We ran GGA-PBEsol on Zn4LaSi3 (space group P4/mmm) and found that its single-crystal elastic constant C33 is 161.8 GPa, its single-crystal elastic constant C44 is 71.80 GPa, its Poisson's ratio ν_H in the Hill approximation is 0.259, its longitudinal wave speed c_L in a polycrystal is 5.245 km/s, its polycrystalline transverse sound velocity is 2.992 km/s and its Debye temperature Θ_D from the average sound velocity is 381.6 K.

When MoRu3Ge2 (space group P4/mmm) is calculated with HSE12s, the single-crystal elastic constant C33 is 450.7 GPa, the single-crystal elastic constant C44 is 62.78 GPa, the Poisson's ratio ν_H in the Hill approximation is 0.346, the longitudinal wave speed c_L in a polycrystal is 6.142 km/s, the polycrystalline transverse sound velocity is 2.983 km/s and the Debye temperature Θ_D from the average sound velocity is 419.0 K.

We ran r2SCAN+D3 on C54-titanium disilicide and found that its single-crystal elastic constant C33 is 451 GPa, its single-crystal elastic constant C44 is 80.8 GPa and its single-crystal elastic constant C66 is 130 GPa.

We ran r²SCAN on V6HfP4 (space group P-6m2) and found that its single-crystal elastic constant C33 is 294.6 GPa, its single-crystal elastic constant C44 is 90.26 GPa, its Poisson's ratio ν_H in the Hill approximation is 0.339, its longitudinal wave speed c_L in a polycrystal is 6.653 km/s, its polycrystalline transverse sound velocity is 3.282 km/s and its Debye temperature Θ_D from the average sound velocity is 461.5 K.

When ZrHf2CN2 (space group P3m1) is calculated with HSE, the single-crystal elastic constant C33 is 478.2 GPa, the single-crystal elastic constant C44 is 200.2 GPa, the Poisson's ratio ν_H in the Hill approximation is 0.215, the longitudinal wave speed c_L in a polycrystal is 6.739 km/s, the polycrystalline transverse sound velocity is 4.061 km/s and the Debye temperature Θ_D from the average sound velocity is 583.7 K.

When tetragonal barium molybdate is calculated with revPBE+D3, the single-crystal elastic constant C33 is 78.8 GPa, the single-crystal elastic constant C44 is 27.2 GPa and the single-crystal elastic constant C66 is 30.7 GPa.

When CaSnO3 (space group Pnma) is calculated with HSE06+D3, the single-crystal elastic constant C33 is 278 GPa, the single-crystal elastic constant C44 is 84.7 GPa and the single-crystal elastic constant C66 is 104 GPa.

When InTlSrBaI6 (space group R3) is calculated with r²SCAN, the single-crystal elastic constant C33 is 15.12 GPa, the single-crystal elastic constant C44 is 5.18 GPa, the ΔH_mix relative to BaSrTl2I6 (R3) and BaSrIn2I6 (R3) is 0.191 meV per atom, the Poisson's ratio ν_H in the Hill approximation is 0.395, the longitudinal wave speed c_L in a polycrystal is 2.067 km/s and the polycrystalline transverse sound velocity is 0.861 km/s.